{"compound": "Ta4MoC4(0 0 1) surface", "space_group": "I4/m", "method": "r2SCAN", "r²SCAN adsorption energy E_ads of molecularly adsorbed CO [eV]": -2.12}